DFT results

trigonal Pd₂In₃ (P3̄m1) by r2SCAN+D4 -> unit cell volume (5 atoms) 98.85 Å³, volume per atom 19.77 Å³
triclinic Hg₄Zn₄Se₃S₅ (P1) by LDA -> unit cell volume 362.2 Å³, number of atoms in the cell 16, volume per atom 22.64 Å³
rhombohedral InGa₃PSb₃ (R3m) by PBE -> unit cell volume (hexagonal axes) 696.8 Å³, number of atoms in the cell 24
orthorhombic Li₂PdP₂O₇ (Imma) by PET-OMAD-S (machine-learned potential) -> unit cell volume 604.6 Å³, number of atoms in the cell 48, volume per atom 12.60 Å³
monoclinic Ta₃Al₃Bi₄ (Cm) by r2SCAN+rVV10 -> unit cell volume (Z = 16) 3872 Å³
zircon-type BTaO₄ by LDA -> unit cell volume 206.6 Å³, number of atoms in the cell 24
monoclinic Zn₁₆CrW₇O₃₂ (C2) by r2SCAN+U -> unit cell volume (112 atoms) 1464 Å³, volume per atom 13.07 Å³
monoclinic VTa₅C₆ (C2/m) by PET-MAD-S 1.6 (machine-learned potential) -> unit cell volume 258.3 Å³, number of formula units Z 2